Crystal  Symmetry  System  Theory  Result
tetragonal Hf4NbC5  I4/m  -  r2SCAN meta-GGA  magnitude of the Nb quadrupole coupling constant 22.5 MHz; highest NQR transition frequency for Nb 3.75 MHz
Ag1.5Cu0.5CdSiS4  Pmn2_1  random mixed crystal  r2SCAN meta-GGA  mean first-shell distance R for Ag–S pairs 2.54 Å; mean first-shell distance R for Cu–S pairs 2.34 Å